Calculated properties

NiAl<sub>3</sub> (#166) by PBEsol => unit cell volume (hexagonal axes) 170.4 Å³, number of formula units Z 3
CaMgCu<sub>2</sub>As<sub>2</sub> (#11) by r²SCAN => unit-cell volume 214.0 Å³, number of atoms in the cell 12
Zr3Ta2Ga3C (P4/mmm) by r²SCAN => cell volume (9 atoms) 154.8 Å³
LiCo<sub>3</sub>Fe<sub>2</sub>O<sub>8</sub> (#166) by r2SCAN+U => conventional cell volume (hexagonal axes, 42 atoms) 396.1 Å³, volume per atom 9.430 Å³
Ta5Nb2 (I4/mmm) by r²SCAN => volume of the conventional unit cell (Z = 2) 252.4 Å³, volume per atom 18.03 Å³
LaAl<sub>4</sub>Si<sub>3</sub> (#14) by r²SCAN => unit cell volume (Z = 4) 664.0 Å³
Cs2Sc3O2N2 (P21/m) by r²SCAN => unit-cell volume 1123 Å³, number of formula units Z 4
Na4P2S6 (C2/m) by r2SCAN+rVV10 => volume of the unit cell 530.6 Å³, number of formula units Z 2, volume per atom 22.11 Å³
Ga<sub>2</sub>AlB<sub>2</sub>N<sub>5</sub> (#44) by r2SCAN+rVV10 => unit cell volume (Z = 2) 175.1 Å³
TlCuTiTe<sub>3</sub> (#11) by PBEsol => volume of the unit cell 312.4 Å³, number of formula units Z 2
FeO(SO<sub>4</sub>) (#15) by r2SCAN+U => unit cell volume (Z = 4) 326.5 Å³, volume per atom 11.66 Å³
KNbTe<sub>2</sub> (#157) by r2SCAN+rVV10 => unit cell volume (12 atoms) 350.6 Å³
In<sub>2</sub>TeS (#166) by PET-OMat-S (machine-learned potential) => cell volume (hexagonal axes) 323.4 Å³, number of formula units Z 3, volume per atom 26.95 Å³
YBi15O24 (Pm) by r²SCAN => unit cell volume (Z = 1) 682.0 Å³
NaMnCrCl<sub>6</sub> (#163) by r2SCAN+U => cell volume V 421.9 Å³, number of formula units Z 2, volume per atom 23.44 Å³
gamma-P<sub>3</sub>N<sub>5</sub> by r²SCAN => unit-cell volume (Z = 2) 148.9 Å³
CO<sub>2</sub> (#20) by PBE => unit cell volume 194.6 Å³, number of formula units Z 8
AuAl<sub>4</sub>Si (#123) by AM05 => unit-cell volume 106.9 Å³, number of atoms in the cell 6, volume per atom 17.81 Å³
phenakite-type Be<sub>2</sub>GeO<sub>4</sub> by r²SCAN => unit cell volume (hexagonal axes) 1188 Å³, number of atoms in the cell 126
CsScTe<sub>2</sub> (#166) by r²SCAN => unit cell volume (hexagonal axes, Z = 3) 435.4 Å³, volume per atom 36.28 Å³
HfTi<sub>2</sub>AlN (#63) by r²SCAN => cell volume V 295.0 Å³, number of formula units Z 4, volume per atom 14.75 Å³
C15 LaMg2 (Fd-3m) by r²SCAN => cell volume V 679.4 Å³, number of atoms in the cell 24, volume per atom 28.31 Å³
Pb<sub>2</sub>HfTaO<sub>6</sub> (#123) by revPBE => unit-cell volume (10 atoms) 142.5 Å³
RhPtAs<sub>4</sub> (#14) by r²SCAN => unit cell volume 214.1 Å³, number of formula units Z 2
Cr<sub>2</sub>Ga (#139) by HSE06 => unit cell volume (6 atoms) 72.97 Å³
Bi<sub>2</sub>Sb<sub>4</sub>SeTe<sub>8</sub> (#156) by rev-vdW-DF2 => volume of the conventional unit cell (Z = 1) 489.1 Å³
B1 ZrC by PBEsol => cell volume V (Z = 4) 101.8 Å³
HfNbCGe (#164) by PET-OMAD-S (machine-learned potential) => volume of the conventional unit cell (Z = 2) 118.5 Å³, volume per atom 14.82 Å³
Ti<sub>2</sub>W<sub>3</sub> (#69) by EAM (force field) => unit cell volume (20 atoms) 331.5 Å³
Hf<sub>2</sub>Tl<sub>3</sub>C (#164) by r2SCAN+rVV10 => unit cell volume (6 atoms) 125.6 Å³
filled skutterudite CaOs<sub>4</sub>Sb<sub>12</sub> by PBE => cell volume V 839.7 Å³, number of atoms in the cell 34
HgAl<sub>8</sub>B<sub>14</sub> (#187) by r²SCAN => unit-cell volume 216.2 Å³, number of formula units Z 1, volume per atom 9.400 Å³